Calculated properties

[r2SCAN] intermetallic YNiRh4Ga2 [P4/mmm]: logarithmic volume derivative of the magnetic moment = 0.82, bulk modulus = 180 GPa
[r2SCAN] ordered TiTa0.5Nb0.5 [Cmcm]: logarithmic volume derivative of the magnetic moment = 1.31, bulk modulus = 143 GPa
[r2SCAN] intermetallic Sc2CoNi3 [R-3m]: logarithmic volume derivative of the magnetic moment = 2.65
[r2SCAN] La3NiRh8 [R-3m]: logarithmic volume derivative of the magnetic moment = 11.9
[r²SCAN+U] Fe2VO3(PO4) [Cm]: logarithmic volume derivative of the magnetic moment = -0.02, bulk modulus = 117 GPa
[r²SCAN+rVV10] nickel titanium telluride (Ni2TiTe3) [P2_1/m]: logarithmic volume derivative of the magnetic moment = 4.57, bulk modulus = 30.9 GPa
[r2SCAN] intermetallic NiCu3 [P-6m2]: logarithmic volume derivative of the magnetic moment = 3.33, bulk modulus = 176 GPa
[r2SCAN] MnPd6Sb [P4/mmm]: logarithmic volume derivative of the magnetic moment = 0.21, bulk modulus = 163 GPa
[r2SCAN] Ta6Mn5Fe [Immm]: logarithmic volume derivative of the magnetic moment = 3.45, bulk modulus = 246 GPa